Mg2Zn3SeS4 [I-4m2, no. 119]
functional: r²SCAN's bands fitted to HSE06's (with spin-orbit coupling)
HSE06 band gap of the underlying bands, including spin–orbit coupling: 3.47 eV

SrAgP [P63/mmc]
functional: r²SCAN's bands fitted to HSE06's (with spin-orbit coupling)
HSE06 band gap of the underlying bands, including spin–orbit coupling: 0.90 eV